Task: estimate the optB88-vdW result for tetragonal Cu2Rh4HfSi (space group No. 123).
Answer: cell volume V (8 atoms) 111.6 Å³

Task: estimate the PBEsol result for CdGe2SiP4 (space group Fmm2).
Answer: cell volume V (Z = 4) 633.1 Å³

Task: estimate the r2SCAN result for hexagonal Nb3ThO6 (space group No. 182).
Answer: cell volume V (20 atoms) 265.6 Å³

Q: What does PBEsol give for V2O5 (space group Pmm2)?
A: The cell volume V (Z = 2) is 147.7 Å³.

Q: What does r2SCAN+rVV10 give for monoclinic Zr7HfO4 (space group No. 8)?
A: The cell volume V is 376.3 Å³ and the number of formula units Z is 2.

Task: estimate the PBEsol result for cubic GaCr3 (space group No. 223).
Answer: cell volume V (Z = 2) 93.21 Å³

Task: estimate the r2SCAN result for rhombohedral Mo6Nb (space group No. 166).
Answer: cell volume V (hexagonal axes) 335.3 Å³ and number of formula units Z 3

Task: estimate the PET-OMat-S (machine-learned potential) result for tetragonal InAgAu2 (space group No. 139).
Answer: cell volume V (8 atoms) 151.2 Å³ and volume per atom 18.90 Å³

Task: estimate the r2SCAN result for trigonal ordered Ga0.75Al0.25P0.25As0.75 (space group No. 156).
Answer: cell volume V (8 atoms) 177.2 Å³

Task: estimate the r2SCAN+D3(BJ) result for monoclinic Sn2HfS4Se2 (space group No. 12).
Answer: cell volume V (Z = 2) 432.3 Å³

Task: estimate the r2SCAN result for monoclinic In2Sn3Se3Te3 (space group No. 12).
Answer: cell volume V 645.6 Å³, number of formula units Z 2 and volume per atom 29.34 Å³

Q: What does r2SCAN give for tetragonal SnIr2Ti2Te (space group No. 115)?
A: The cell volume V is 116.2 Å³ and the number of formula units Z is 1.

Task: estimate the MACE-MPA-0 (machine-learned potential) result for tetragonal PdPtHf4 (space group No. 123).
Answer: cell volume V (Z = 1) 116.6 Å³

Q: What does r2SCAN give for MnSi (space group Pm-3m)?
A: The cell volume V (Z = 1) is 21.17 Å³.

Q: What does GFN1-xTB (tight binding) give for trigonal Al2InBP4 (space group No. 156)?
A: The cell volume V (8 atoms) is 162.2 Å³.

Task: estimate the PET-OMat-S (machine-learned potential) result for monoclinic Sn4Ge2Si3C3 (space group No. 8).
Answer: cell volume V 483.0 Å³ and number of atoms in the cell 24

Task: estimate the r2SCAN result for Cu3O4 (space group Pm-3n).
Answer: cell volume V (Z = 2) 143.9 Å³

Task: estimate the PET-OMAD-S (machine-learned potential) result for trigonal ordered In0.5Ga0.5N (space group No. 156).
Answer: cell volume V (4 atoms) 53.74 Å³

Task: estimate the PBEsol result for cubic Ga3Mg (space group No. 221).
Answer: cell volume V 71.15 Å³ and number of atoms in the cell 4

Task: estimate the r2SCAN result for InGa4As5 (space group I-4m2).
Answer: cell volume V 476.8 Å³ and number of formula units Z 2

Q: What does PBE give for triclinic V5K3Se10 (space group No. 1)?
A: The cell volume V is 456.1 Å³ and the number of atoms in the cell is 18.

Q: What does rVV10 give for triclinic C14H4Br10 (space group No. 2)?
A: The cell volume V (Z = 1) is 478.6 Å³ and the volume per atom is 17.09 Å³.

Task: estimate the HSE06 result for In3Al2Sb5 (space group R3m).
Answer: cell volume V (hexagonal axes) 980.4 Å³ and number of formula units Z 3

Q: What does r2SCAN+rVV10 give for La16As2O16Te3Se2 (space group Immm)?
A: The cell volume V is 1709 Å³ and the number of formula units Z is 2.

Q: What does HSE06 give for rhombohedral NiCaCl6 (space group No. 148)?
A: The cell volume V (hexagonal axes) is 566.5 Å³ and the number of formula units Z is 3.

Task: estimate the r2SCAN+rVV10 result for orthorhombic ZrCa2GeO6 (space group No. 38).
Answer: cell volume V 253.5 Å³ and number of formula units Z 2

Task: estimate the r2SCAN result for In3C2F (space group I4/mmm).
Answer: cell volume V (24 atoms) 481.7 Å³

Q: What does r2SCAN give for triclinic SnZnTaMg (space group No. 2)?
A: The cell volume V is 72.12 Å³, the number of atoms in the cell is 4 and the volume per atom is 18.03 Å³.

Q: What does Stillinger-Weber (force field) give for CdZnS2 (space group Cm)?
A: The cell volume V is 355.0 Å³ and the number of atoms in the cell is 16.

Task: estimate the r2SCAN result for orthorhombic IrThSb (space group No. 62).
Answer: cell volume V (12 atoms) 274.3 Å³ and volume per atom 22.86 Å³

Task: estimate the PBEsol result for monoclinic InSc3Ca2O8 (space group No. 8).
Answer: cell volume V (Z = 2) 332.9 Å³

Q: What does optB86b-vdW give for CsCl-type platinum manganese (remark: not the ground state)?
A: The cell volume V is 29.72 Å³ and the number of formula units Z is 1.